Computed values

At the SevenNet-l3i5 (machine-learned potential) level, Bi2TiCoO6 (Fm-3m) shows a unit cell volume (Z = 4) of 491.4 Å³.

At the r²SCAN level, bcc W shows a conventional cell volume of 31.41 Å³ and a number of atoms in the cell of 2.

According to r²SCAN, CaAuCd (Pnma) has a unit cell volume (12 atoms) of 282.2 Å³ and a volume per atom of 23.52 Å³.

At the WC level, B2 AuZn (Pm-3m) shows a volume of the unit cell (2 atoms) of 30.93 Å³.

At the r2SCAN+rVV10 level, NaCl-type ThGe shows a unit cell volume (8 atoms) of 223.8 Å³ and a volume per atom of 27.97 Å³.

According to PET-OMat-S (machine-learned potential), C15 HfNi₂ has a unit-cell volume of 328.9 Å³ and a number of formula units Z of 8.

At the SevenNet-0 (machine-learned potential) level, SnGe2C3 (P3m1) shows a unit-cell volume of 82.09 Å³ and a number of atoms in the cell of 6.

At the PBEsol level, Cr₂AlC (R-3m) shows a unit cell volume (hexagonal axes) of 131.7 Å³ and a number of atoms in the cell of 12.

According to PBEsol, In4S2SeTe3 (Imm2) has a volume of the conventional unit cell of 514.9 Å³, a number of formula units Z of 2 and a volume per atom of 25.75 Å³.

According to r²SCAN, Sn2SSe (P4/mmm) has a unit cell volume of 103.8 Å³ and a number of formula units Z of 1.

According to r2SCAN+rVV10, TiSnS₃Se (Cm) has a unit cell volume (12 atoms) of 267.3 Å³.

According to LDA, Co₃AuN (Pm-3m) has a cell volume V of 52.79 Å³ and a number of atoms in the cell of 5.

According to r²SCAN, RhIrAl₂ (P4/mmm) has a cell volume of 53.24 Å³, a number of formula units Z of 1 and a volume per atom of 13.31 Å³.

At the PBEsol level, AgCo4MnTe8 (F-43m) shows a cell volume V (56 atoms) of 1248 Å³.

At the r²SCAN level, BaTiN₂ (R3) shows a unit cell volume (hexagonal axes, 36 atoms) of 703.4 Å³.

According to r²SCAN, La₂MnPt₄Sn₃ (P-4m2) has a unit cell volume of 221.8 Å³ and a number of formula units Z of 1.